Computed values

1. HgAlF₄ (space group C2/m): DFT-HSE06 ΔE_f -2.90 eV/atom
2. W3Mo2 (space group I4/mmm): SevenNet-0 (machine-learned potential) ΔE_f -0.01 eV/atom
3. lead bismuth oxyiodide (space group C2/m): DFT-HSE06 ΔE_f -1.07 eV/atom
4. RbMnCoH₆ (space group Imma): DFT-r2SCAN ΔE_f -0.13 eV/atom
5. VMnH₆ (space group F4̄3m): DFT-PBE ΔE_f 0.09 eV/atom
6. potassium dithioferrate (space group C2/c): DFT-HSE06 ΔE_f -1.03 eV/atom
7. NiMnSe₃ (space group P2₁/c): r2SCAN+rVV10 ΔE_f -0.39 eV/atom
8. CeSi5 (space group Immm): DFT-r2SCAN ΔE_f -0.18 eV/atom